When Pbcn W2C(111) on Pnma Sr3GeO(010) is calculated with r2SCAN+rVV10, the shortest distance across the interface is 1.89 Å.
When Fm-3m VN(100) on P42/mnm TiO2(110) is calculated with r2SCAN+rVV10, the shortest distance across the interface is 2.01 Å and the interfacial dipole energy is -1.48 eV.
We ran r2SCAN+rVV10 on a film of cubic SrHg(110) on orthorhombic tin sesquisulfide (101) and found that its shortest distance across the interface is 2.77 Å and its interfacial dipole energy is -1.40 eV.
We ran r2SCAN+rVV10 on a film of monoclinic niobium triselenide (10-2) on rhombohedral RbNdS2(0001) and found that its shortest distance across the interface is 3.40 Å and its interfacial dipole energy is 2.76 eV.
We ran r2SCAN+rVV10 on a film of hexagonal hafnium(0001) on antifluorite beryllium carbide (111), lattice match 2 and found that its shortest distance across the interface is 2.39 Å and its interfacial dipole energy is 2.02 eV.
When a film of rhombohedral arsenic(0001) on cubic gallium arsenide (110) is calculated with r2SCAN+rVV10, the shortest distance across the interface is 3.23 Å and the interfacial dipole energy is 0.10 eV.
We ran r2SCAN+rVV10 on a film of titanium disilicide (010) (Cmcm) on orthorhombic scandium aluminate (001) and found that its shortest distance across the interface is 1.93 Å and its interfacial dipole energy is -0.422 eV.
When a film of cubic yttrium monoselenide (100) on rhombohedral Bi4Te3(10-11) is calculated with r2SCAN+rVV10, the shortest distance across the interface is 2.97 Å and the interfacial dipole energy is -1.65 eV.
We ran r2SCAN+rVV10 on a film of cubic calcium(110) on orthorhombic CaNb2O4(100) and found that its shortest distance across the interface is 2.27 Å and its interfacial dipole energy is -0.380 eV.
We ran r2SCAN+rVV10 on P4/mmm FePt(001) on Pm-3m BaZrO3(100) and found that its shortest distance across the interface is 1.95 Å and its interfacial dipole energy is 1.83 eV.
When a film of body-centered tetragonal indium(101) on orthorhombic strontium stannate (001) is calculated with r2SCAN+rVV10, the shortest distance across the interface is 2.12 Å and the interfacial dipole energy is -0.420 eV.
When P6/mmm YCu5(0001) on F-43m GaSb(111)A is calculated with r2SCAN+rVV10, the shortest distance across the interface is 2.44 Å and the interfacial dipole energy is 0.298 eV.
When a film of cubic indium arsenide (100) on cubic copper(I) iodide (100), lattice match 2 is calculated with r2SCAN+rVV10, the minimum film–substrate interatomic distance is 2.31 Å.
We ran r2SCAN+rVV10 on a film of fcc silver(111) on hexagonal Sr3GaN3(0001) and found that its shortest distance across the interface is 2.48 Å and its interfacial dipole energy is 1.92 eV.
When a film of orthorhombic platinum silicide (101) on perovskite yttrium scandate (100) is calculated with r2SCAN+rVV10, the shortest distance across the interface is 1.68 Å and the interfacial dipole energy is 1.44 eV.
We ran r2SCAN+rVV10 on a film of cubic rhodium silicide (110) on half-Heusler yttrium platinum antimonide (110) and found that its shortest distance across the interface is 2.44 Å and its interfacial dipole energy is 1.58 eV.
When a film of orthorhombic copper monotelluride (001) on anti-Ruddlesden-Popper Ca4P2O(001) is calculated with r2SCAN+rVV10, the shortest distance across the interface is 3.30 Å and the interfacial dipole energy is 1.15 eV.
We ran r2SCAN+rVV10 on I41md NbAs(101) on C2/m CuNbO3(110) and found that its shortest distance across the interface is 2.02 Å and its interfacial dipole energy is -0.311 eV.
We ran r2SCAN+rVV10 on a film of tetragonal Ti5Se4(100) on tetragonal bismuth oxytelluride (103) and found that its shortest distance across the interface is 1.80 Å.
When a film of orthorhombic YGe(010) on orthorhombic antimony selenide (101) is calculated with r2SCAN+rVV10, the shortest distance across the interface is 2.77 Å and the interfacial dipole energy is -2.76 eV.
We ran r2SCAN+rVV10 on a film of orthorhombic dimolybdenum carbide (010) on rhombohedral alumina(01-12) and found that its shortest distance across the interface is 2.13 Å and its interfacial dipole energy is 0.376 eV.
We ran r2SCAN+rVV10 on a film of bcc tungsten(110) on tetragonal tin dioxide (110) and found that its shortest distance across the interface is 2.12 Å and its interfacial dipole energy is -1.07 eV.
When a film of hexagonal aluminum diboride (10-12) on cubic silicon(100) is calculated with r2SCAN+rVV10, the shortest distance across the interface is 1.99 Å and the interfacial dipole energy is 0.27 eV.
When a film of orthorhombic nickel monosilicide (001) on rhombohedral gallium oxide (01-12) is calculated with r2SCAN+rVV10, the shortest distance across the interface is 1.69 Å and the interfacial dipole energy is 0.106 eV.
We ran r2SCAN+rVV10 on a film of tetragonal CoGa3(001) on tetragonal actinium oxychloride (001) and found that its shortest distance across the interface is 2.58 Å and its interfacial dipole energy is 0.46 eV.
When a film of monoclinic molybdenum dioxide (010) on orthorhombic Ca3VN3(010) is calculated with r2SCAN+rVV10, the shortest distance across the interface is 2.29 Å and the interfacial dipole energy is 2.32 eV.
When P21/m HfTe3(001) on R-3m CdCN2(01-12) is calculated with r2SCAN+rVV10, the shortest distance across the interface is 3.31 Å and the interfacial dipole energy is -0.111 eV.
We ran r2SCAN+rVV10 on a film of orthorhombic gold(III) oxide (110) on cubic gallium arsenide (100), lattice match 2 and found that its shortest distance across the interface is 1.81 Å and its interfacial dipole energy is 1.58 eV.
When a film of cubic cobalt aluminide (110) on hexagonal CaAgAs(10-10) is calculated with r2SCAN+rVV10, the shortest distance across the interface is 2.39 Å and the interfacial dipole energy is 1.36 eV.
We ran r2SCAN+rVV10 on Fm-3m Co(111) on P63/mmc SrAgP(0001) and found that its shortest distance across the interface is 2.24 Å and its interfacial dipole energy is 0.59 eV.
When a film of hexagonal niobium nitride (10-10) on rhombohedral NaInSe2(10-14) is calculated with r2SCAN+rVV10, the shortest distance across the interface is 3.24 Å and the interfacial dipole energy is 0.64 eV.
When a film of silica(100) (I-42d) on stannite Cu2CdGeTe4(110) is calculated with r2SCAN+rVV10, the shortest distance across the interface is 1.86 Å.